Computed values

formula	symmetry	case	functional	remark	zero phonon line (hole capture at charge 0) [eV]	relaxation energy (hole capture at charge 0) [eV]	mean phonon energy (hole capture at charge 0) [meV]	lower bound on the Huang Rhys factor (hole capture at charge 0)	classical barrier to nonradiative capture (hole capture at charge 0) [eV]	emission peak if radiative (hole capture at charge 0) [eV]
SbO5As	P2_12_12_1, no. 19	W atom occupying a Sb lattice site	r²SCAN with HSE06 band edges	further charges may be stable	3.00	0.80	92	8.6	1.53	2.21